Fr5CuO2Te (space group P4/mmm); PET-MAD-S 1.6 (machine-learned potential) (remark: without LO-TO splitting); top optical phonon 638 cm-1
InAlS$_{2}$ (space group I4/mcm, tetragonal); HSE06; elastic constant C44 26.33 GPa; Poisson's ratio (Hill average) 0.216; longitudinal speed of sound in a polycrystal 4.434 km/s; transverse speed of sound in a polycrystal 2.667 km/s; elastic Debye temperature 309.2 K
Ti$_{4}$C$_{3}$N (space group Pm$\bar{3}$m, cubic); r2SCAN; mean linear thermal expansion (1000 K) 8.7 ppm/K; mean linear thermal expansion (1300 K) 8.8 ppm/K
CoB2S4O16 (space group P21/c); r2SCAN+U; mean Bader basin volume (Co) 9.2 Å³; mean Bader basin volume (B) 1.1 Å³; mean Bader basin volume (S) 3.5 Å³; mean Bader basin volume (O) 15.1 Å³
Lu$_{3}$SnC (space group Pm$\bar{3}$m, cubic); r2SCAN; resistivity rise at 300 K 0.37 % per K; resistivity at 77 K 5.4 μΩ cm; resistivity of 8nm wire along best of three axes at 300 K 64 μΩ cm; current weighted mean free path at 300 K 7.2 nm; Drude lifetime at 300 K 14 fs; electronic thermal conductivity by Wiedemann Franz at 300 K 25 W/(m K)
LaBiO2IBr (space group Imm2); r2SCAN+rVV10; hole mass (harmonic mean over directions) 1.330 m_e; median energy of the optical transitions 6.214 eV
post-aragonite barium carbonate; r2SCAN; rms displacement at 298 K (O, a) 0.160 Å; rms displacement at 298 K (O, b) 0.101 Å; rms displacement at 298 K (O, c) 0.094 Å
Ca2Pd3Ga2 (space group C2/m); r2SCAN; reflectance (450 nm) 42 %; reflectance (550 nm) 50 %; reflectance (633 nm) 58 %; reflectance (650 nm) 58 %
C$_{38}$H$_{30}$Ge$_{2}$O$_{2}$Pt (space group P$\bar{1}$, triclinic); r2SCAN+rVV10 shifted to the HSE06 gap; refractive index at 589 nm (at 12° from c) 1.90; refractive index at 589 nm (at 37° from a) 1.93; refractive index at 589 nm (at 57° from a) 2.00
cubic elpasolite Cs$_{2}$KMnF$_{6}$; r2SCAN; spin moment of Mn 3.26 μB
La$_{2}$YScTe$_{4}$ (space group P2/m, monoclinic); r2SCAN+rVV10; electrons per atom (filled shells, Te 5s) 1.6; band centre from the Fermi level (filled shells, Te 5s) -12.58 eV; electrons per atom (filled shells, Te 5p) 4.5; band centre from the Fermi level (filled shells, Te 5p) -4.31 eV
Gd4PdCd (space group F-43m); r2SCAN; net moment 0.02 μB/atom
stannite Cu$_{2}$ZnSiTe$_{4}$, at a temperature of 600 K; r2SCAN+rVV10; cubic forces at classical thermal displacements percent of harmonic 29; four phonon percent of heat carrying phonons scattering 27; tunnelling percent of conductivity 3
Be$_{2}$B$_{24}$C (space group C222, orthorhombic); r2SCAN; hole mass (along c) 0.50 m_e; hole mass (along b) 1.8 m_e; hole mass (along a) 2.1 m_e
Ca5YAg6 (space group Cmmm); r2SCAN; width of hyperbolic range 0.00 eV; mean interband ε2 from 800 to 2500 nm 13
Fe2HfSi2 (space group Pbcm), (010) surface, 3.5 Å film; TM (remark: doubtful); work function 4.37 eV
La$_{3}$Ir$_{2}$Ge$_{7}$ (space group Cmmm, orthorhombic); r2SCAN; electrons per atom (filled shells, Ge 4s) 1.4; band centre from the Fermi level (filled shells, Ge 4s) -8.55 eV; electrons per atom (filled shells, Ge 4p) 2.6; band centre from the Fermi level (filled shells, Ge 4p) -3.07 eV
Ba$_{2}$Tl$_{2}$O$_{5}$ (space group Ima2, orthorhombic); MACE-MPA-0 (machine-learned potential); bulk modulus 72 GPa
K$_{3}$NaP$_{2}$O$_{6}$F$_{2}$ (space group P$\bar{3}$m1, trigonal), electron transport; HSE06 + SOC; highest power factor over relaxation time (300 K) 3.0 ×10¹⁰ W/(m K² s); highest power factor over relaxation time (600 K) 8.5 ×10¹⁰ W/(m K² s); highest power factor over relaxation time (900 K) 15 ×10¹⁰ W/(m K² s)
LaY$_{2}$Mg$_{6}$ (space group P6/mmm, hexagonal); r2SCAN; permittivity at 633 nm (ε1) -11; permittivity at 633 nm (ε2) 17
CaTiIr (space group P4/nmm, tetragonal); r2SCAN; mean Bader charge (Ca) 1.34 e; mean Bader charge (Ti) 1.34 e; mean Bader charge (Ir) -2.68 e
Ir7Sn (space group Fm-3m); PBEsol (remark: doubtful); density of states within about 0.2 eV of the Fermi level 0.732 states/eV per atom
Cu$_{3}$Au$_{4}$Al$_{2}$ (space group C2/m, monoclinic); r2SCAN; field gradient Vzz (Al) 0.63 ×10²¹ V/m²; field gradient's asymmetry (Al) 0.43; quadrupole coupling size (Al) 2.23 MHz; highest NQR line (Al) 0.647 MHz
La$_{2}$ScSnC (space group P4/mmm, tetragonal); r2SCAN (remark: metallic, and in good metals electrons carry most of the heat); bulk over shear modulus 1.57; longitudinal sound speed 4.82 km/s; transverse sound speed 2.83 km/s; mean sound speed 3.14 km/s; Debye temperature 318 K; minimum lattice thermal conductivity 0.67 W/(m K)